First-principles data

[PBEsol] Ag7LiO4 (space group R-3m, No. 166): volume of the conventional unit cell (hexagonal axes, Z = 3) = 599.1 Å³
[r²SCAN] Sc3GeN2 (space group P63/mmc, No. 194): volume of the conventional unit cell = 168.8 Å³, number of formula units Z = 2, volume per atom = 14.07 Å³
[r²SCAN] Au2Ra3 (space group R-3, No. 148): volume of the conventional unit cell (hexagonal axes) = 1875 Å³, number of formula units Z = 9
[SevenNet-l3i5 (machine-learned potential)] anti-Ruddlesden-Popper Sr4Sb2O (space group I4/mmm, No. 139): volume of the conventional unit cell (Z = 2) = 435.3 Å³
[HSE06] Ag2Zn2AlGaS6 (space group P1): volume of the conventional unit cell (12 atoms) = 252.7 Å³
[PBEsol] Zn4Cu2Y3 (space group C2/m, No. 12): volume of the conventional unit cell (18 atoms) = 336.2 Å³
[LAK] cubic double perovskite WZnBa2O6: volume of the conventional unit cell (Z = 4) = 551.6 Å³
[PBE] NbZrC2 (space group R-3m, No. 166): volume of the conventional unit cell (hexagonal axes, Z = 3) = 144.3 Å³
[r²SCAN] Re4Cr3 (space group I4/mmm, No. 139): volume of the conventional unit cell = 186.2 Å³, number of atoms in the cell = 14, volume per atom = 13.30 Å³
[PBE] AlGaN2 (space group R-3m, No. 166): volume of the conventional unit cell (hexagonal axes) = 109.1 Å³, number of formula units Z = 3
[SOGGA] AlGaMgS3Se (space group Cm, No. 8): volume of the conventional unit cell (Z = 4) = 618.8 Å³, volume per atom = 22.10 Å³
[Stillinger-Weber (force field)] Hg2CdSTe2 (space group P3m1, No. 156): volume of the conventional unit cell (Z = 1) = 183.4 Å³
[SCAN] MnNi (space group P-6m2) (remark: not the ground state; doubtful): volume of the conventional unit cell = 20.62 Å³, number of formula units Z = 1, volume per atom = 10.31 Å³
[r²SCAN+D4] zinc-blende ZnS: volume of the conventional unit cell = 154.8 Å³, number of formula units Z = 4, volume per atom = 19.35 Å³
[PET-MAD-S 1.6 (machine-learned potential)] Ba2N2Cl (space group C2/c): volume of the conventional unit cell = 481.6 Å³, number of formula units Z = 4
[r²SCAN] AlBeFe2 (space group I4/mmm, No. 139): volume of the conventional unit cell = 91.12 Å³, number of atoms in the cell = 8, volume per atom = 11.39 Å³